Simulation summary

rock-salt indium(III) arsenide (space group Fm-3m) by r²SCAN -> line resistivity at 8 nm linewidth and 300 K (square cross-section, r2SCAN with any spin-orbit coupling correction) 42.5 μΩ·cm, electron Drude lifetime τ_D at room temperature from r2SCAN, with spin–orbit correction if any 3.1 fs, phonon-limited electrical resistivity at 77 K from the Ziman formula 7.11 μΩ·cm, plasma frequency (r2SCAN, with any SOC correction) 6.79 eV, temperature coefficient of the phonon-limited resistivity at room temperature (r2SCAN, with any spin-orbit correction) 0.344 % per K, r2SCAN electrical resistivity anisotropy ratio (max/min, including any SOC correction) 1.00
MnP-type rhodium monoarsenide by r²SCAN -> line resistivity at 8 nm linewidth and 300 K (square cross-section, r2SCAN with any spin-orbit coupling correction) 58.5 μΩ·cm, electron momentum relaxation time at room temperature (Drude model) 8.9 fs, phonon-limited resistivity at 77 K from the Ziman formula (r2SCAN, including any spin-orbit correction) 9.18 μΩ·cm, ħω_p (r²SCAN) 3.17 eV, temperature coefficient of the phonon-limited resistivity at room temperature (r2SCAN, with any spin-orbit correction) 0.357 % per K, r2SCAN electrical resistivity anisotropy ratio (max/min, including any SOC correction) 2.34